DFT results

Sc₆WO₁₂ (R3̄, rhombohedral) | r2SCAN | field gradient Vzz (Sc) -5.49 ×10²¹ V/m² | field gradient's asymmetry (Sc) 0.54 | quadrupole coupling size (Sc) 29.2 MHz | highest NQR line (Sc) 6.07 MHz | field gradient Vzz (W) 12.9 ×10²¹ V/m² | field gradient's asymmetry (W) 0.00
NaLiSc₂F₈ (Cmmm, orthorhombic) | r2SCAN | field gradient Vzz (Na) -0.84 ×10²¹ V/m² | field gradient's asymmetry (Na) 0.26 | quadrupole coupling size (Na) 2.11 MHz | highest NQR line (Na) 1.06 MHz | field gradient Vzz (Li) 0.102 ×10²¹ V/m² | field gradient's asymmetry (Li) 0.03
La₂Pd₂Pt (Immm, orthorhombic) | r2SCAN | field gradient Vzz (La) 6.25 ×10²¹ V/m² | field gradient's asymmetry (La) 0.50 | quadrupole coupling size (La) 31.1 MHz | highest NQR line (La) 6.50 MHz | field gradient Vzz (Pd) 18.4 ×10²¹ V/m² | field gradient's asymmetry (Pd) 0.14
LaIrGeO (P4/nmm, tetragonal) | r2SCAN | field gradient Vzz (La) 3.46 ×10²¹ V/m² | field gradient's asymmetry (La) 0.00 | quadrupole coupling size (La) 17.2 MHz | highest NQR line (La) 3.69 MHz | field gradient Vzz (Ge) -3.36 ×10²¹ V/m² | field gradient's asymmetry (Ge) 0.00
Na₄Ni₃MnO₈ (C2/m, monoclinic) | r2SCAN+U | field gradient Vzz (Mn) -2.09 ×10²¹ V/m² | field gradient's asymmetry (Mn) 0.35 | quadrupole coupling size (Mn) 16.6 MHz | highest NQR line (Mn) 4.88 MHz
SrRu₄Ge₆ (I4̄2m, tetragonal) | r2SCAN | field gradient Vzz (Sr) 7.05 ×10²¹ V/m² | field gradient's asymmetry (Sr) 0.00 | quadrupole coupling size (Sr) 52.0 MHz | highest NQR line (Sr) 8.67 MHz | field gradient Vzz (Ru) 5.84 ×10²¹ V/m² | field gradient's asymmetry (Ru) 0.50
Ca₃Ni₂Pt₇ (R3̄m, rhombohedral) | r2SCAN | field gradient Vzz (Ni) 1.65 ×10²¹ V/m² | field gradient's asymmetry (Ni) 0.00 | quadrupole coupling size (Ni) 6.47 MHz | highest NQR line (Ni) 3.24 MHz
Co₂IrO₆ (P4₂/mnm, tetragonal) | r2SCAN+U | field gradient Vzz (Co) -2.14 ×10²¹ V/m² | quadrupole coupling size (Co) 21.7 MHz | highest NQR line (Co) 4.63 MHz
LaRhAl₆ (P4/mmm, tetragonal) | r2SCAN | field gradient Vzz (La) 9.24 ×10²¹ V/m² | field gradient's asymmetry (La) 0.00 | quadrupole coupling size (La) 46.0 MHz | highest NQR line (La) 9.86 MHz | field gradient Vzz (Rh) 2.60 ×10²¹ V/m² | field gradient's asymmetry (Rh) 0.00
MoNi₂Pd₆ (C2/m, monoclinic) | r2SCAN | field gradient Vzz (Mo) -2.88 ×10²¹ V/m² | field gradient's asymmetry (Mo) 0.38 | quadrupole coupling size (Mo) 1.53 MHz | highest NQR line (Mo) 0.447 MHz | field gradient Vzz (Ni) -3.26 ×10²¹ V/m² | field gradient's asymmetry (Ni) 0.38
CsBaAs₃ (C2/m, monoclinic) | r2SCAN+rVV10 | field gradient Vzz (Cs) -5.63 ×10²¹ V/m² | field gradient's asymmetry (Cs) 0.89 | quadrupole coupling size (Cs) 0.467 MHz | highest NQR line (Cs) 0.092 MHz | field gradient Vzz (Ba) 6.15 ×10²¹ V/m² | field gradient's asymmetry (Ba) 0.31
CsK₂Na₃I₆ (C2/m, monoclinic) | r2SCAN+rVV10 | field gradient Vzz (Cs) -4.32 ×10²¹ V/m² | field gradient's asymmetry (Cs) 0.69 | quadrupole coupling size (Cs) 0.358 MHz | highest NQR line (Cs) 0.073 MHz | field gradient Vzz (K) -0.70 ×10²¹ V/m² | field gradient's asymmetry (K) 0.29